{"compound": "orthorhombic WO3", "space_group": "Pbcn, No. 60", "method": "r2SCAN", "remark": "has imaginary modes", "static k value": 89.7, "experiment": "WO3 (P21/c): static permittivity = 300"}
{"compound": "tetragonal Li5PTe", "space_group": "P4/mmm, No. 123", "method": "WC", "me* [m_e]": 0.43}
{"compound": "tetragonal Na2Zn2SbAs", "space_group": "P-4m2, No. 115", "method": "HSE06", "computed min. direct gap [eV]": 0.537, "directionally averaged hole effective mass (harmonic mean) [m_e]": 0.106}
{"compound": "LiScVF6", "space_group": "P42nm", "method": "r²SCAN+U", "convex hull distance ΔE_hull [meV atom⁻¹]": 10, "crystallographic density Dx [g cm⁻³]": 3.36}
{"compound": "CsErZnTe3", "space_group": "Cmcm", "method": "r²SCAN+rVV10", "ΔE(VB1–VB2) [eV]": 0.11}
{"compound": "hexagonal yttrium platinum silicide YPt2Si", "space_group": "P63/mmc, No. 194", "method": "rMS-RPBEl", "V/N [Å³/atom]": 18.1}
{"compound": "Fe2TaIn", "space_group": "Fm-3m", "method": "r2SCAN", "bare conduction-electron plasma energy Ep [eV]": 3.10, "lowest-energy plasmon [eV]": 16.23, "solar absorptance at zero transmittance [%]": 46, "light transmittance τv of a 10 nm layer [%]": 29, "interband ε2 averaged over 800–2500 nm": 34}
{"compound": "hexagonal Li-Nd-Sn compound LiNdSn", "space_group": "P63mc, No. 186", "method": "r2SCAN", "minimum lithium–tin bond distance d_min [angstrom]": 2.75, "minimum lithium–neodymium bond distance d_min [angstrom]": 3.21}